{"compound": "BaY5Ag6", "space_group": "Cmmm", "method": "r²SCAN", "distance to the convex hull [meV per atom]": 61, "cohesive energy of the solid [eV atom⁻¹]": 3.57, "N(E_F) [per eV per atom]": 0.64, "band-structure Sommerfeld coefficient γ_band [mJ/(mol K²)]": 18.1, "ρ_calc [g/cm³]": 6.75}